DFT results

compound; system; theory; remark; result; expt.
monolayer WSe2 on Pb(111); -; r²SCAN+rVV10 with HSE06 band edges; this method failed a lab check: a barrier's change between two contacts, against spectra; "Φ_Bn 0.529 eV; Φ_Bp 1.221 eV"; -
TiRh3/AlN(10-10); -; r²SCAN with HSE06 band edges; this method failed its lab check; "Φ_Bn 2.89 eV; Φ_Bp 2.72 eV"; -
ZrN on ZnO(0001); -; r²SCAN with HSE06 band edges; this method failed its lab check; "Φ_Bn -0.29 eV; Φ_Bp 2.79 eV"; -
Be/InAlAs2(110); -; r²SCAN with HSE06 band edges; "this method failed a lab check: a barrier's change between two contacts on one III–V crystal; this method failed a lab check: a barrier's change between two nitrides or other such compounds on Si or Ge"; "Φ_Bn 0.25 eV; Φ_Bp 1.11 eV"; -
Ag on InGaP2(110); -; r²SCAN with HSE06 band edges; "this method failed a lab check: a barrier's change between two contacts on one III–V crystal; this method failed a lab check: a barrier's change between two nitrides or other such compounds on Si or Ge"; "Φ_Bn 1.10 eV; Φ_Bp 0.63 eV"; -
Ga substituting for Si at the PtSi(110)/Si(111) interface; 2D concentration of 1.3×10¹⁴ atoms per cm²; HSE06; "an idealized interface; the same calculation in r2SCAN failed its lab check"; "Schottky barrier height for electrons, φ_Bn 0.65 eV; hole Schottky barrier height 0.50 eV"; -
Pm-3m ScRh3(111) on P3221 SiO2(10-10); -; r²SCAN+rVV10 with HSE06 band edges; this method failed a lab check: a barrier's change between two metals on one substrate; "Φ_Bn 3.67 eV; Φ_Bp 4.20 eV"; -
Au on ZnTe(110); -; r²SCAN with HSE06 band edges; "this method failed a lab check: a barrier's change between two contacts on one III–V crystal; this method failed a lab check: a barrier's change between two nitrides or other such compounds on Si or Ge"; "Φ_Bn 1.20 eV; Φ_Bp 0.76 eV"; Au on ZnTe: Schottky barrier for holes = 0.65 eV
CaSn3/Si(001); -; r²SCAN with HSE06 band edges; this method failed its lab check; "Φ_Bn 0.24 eV; Φ_Bp 0.88 eV"; -
PdSn on diamond(110); -; r²SCAN with HSE06 band edges; this method failed its lab check; "Φ_Bn 4.03 eV; Φ_Bp 1.27 eV"; -
TiO2(112) [I41/amd] covered by monoclinic Ni3Sn4(100); -; r²SCAN+rVV10 with HSE06 band edges; this method failed a lab check: a barrier's change between two metals on one substrate; "Φ_Bn 0.245 eV; Φ_Bp 3.35 eV"; -
orthorhombic BeSiN2(100) covered by β-Ta2N(11-2-1); -; r²SCAN+rVV10 with HSE06 band edges; this method failed a lab check: a barrier's change between two metals on one substrate; "Φ_Bn 3.62 eV; Φ_Bp 2.88 eV"; -
TiCu/Si(110); -; r²SCAN with HSE06 band edges; this method failed its lab check; "Φ_Bn 0.37 eV; Φ_Bp 0.75 eV"; -
Ir(111)–rock salt-type NaF(110) interface; -; r²SCAN+rVV10 with HSE06 band edges; -; Φ_Bn 4.32 eV; -
monolayer PtS2 on ZrC(100); -; r²SCAN+rVV10 with HSE06 band edges; this method failed a lab check: a barrier's change between two contacts, against spectra; "Φ_Bn 0.625 eV; Φ_Bp 2.03 eV"; -
ML WSSe (S side down)/1T-TaS2 interface; -; r²SCAN+rVV10 with HSE06 band edges; this method failed a lab check: a barrier's change between two contacts, against spectra; "Φ_Bn 1.14 eV; Φ_Bp 0.788 eV"; -
HfSi on BP(001); -; r²SCAN with HSE06 band edges; "this method failed a lab check: a barrier's change between two contacts on one III–V crystal; this method failed a lab check: a barrier's change between two nitrides or other such compounds on Si or Ge"; "Φ_Bn 0.961 eV; Φ_Bp 0.986 eV"; -
ML SnSe/Cu(110) interface; -; r²SCAN+rVV10 with HSE06 band edges; "the sheet didn't stay whole; this method failed a lab check: a barrier's change between two contacts, against spectra"; "Φ_Bn 0.523 eV; Φ_Bp 1.02 eV"; -
ML TiS3/ZrSiS interface; -; r²SCAN+rVV10 with HSE06 band edges; this method failed a lab check: a barrier's change between two contacts, against spectra; "Φ_Bn 0.324 eV; Φ_Bp 0.791 eV"; -
YAu on H-terminated diamond(110); -; r²SCAN with HSE06 band edges; this method failed its lab check; "Φ_Bn 4.47 eV; Φ_Bp 0.83 eV"; -
Mg/AlAs(110); -; r²SCAN with HSE06 band edges; "this method failed a lab check: a barrier's change between two contacts on one III–V crystal; this method failed a lab check: a barrier's change between two nitrides or other such compounds on Si or Ge"; "Φ_Bn 0.82 eV; Φ_Bp 1.17 eV"; -
ML InSe/Tl(10-10) interface; -; r²SCAN+rVV10 with HSE06 band edges; this method failed a lab check: a barrier's change between two contacts, against spectra; "Φ_Bn 0.085 eV; Φ_Bp 2.327 eV"; -
rhombohedral AgScO2(01-12) covered by cubic RhSi(100); -; r²SCAN+rVV10 with HSE06 band edges; this method failed a lab check: a barrier's change between two metals on one substrate; "Φ_Bn 1.14 eV; Φ_Bp 2.38 eV"; -
ScNiSi/Ge(111); -; r²SCAN with HSE06 band edges; this method failed its lab check; "Φ_Bn -0.01 eV; Φ_Bp 0.67 eV"; -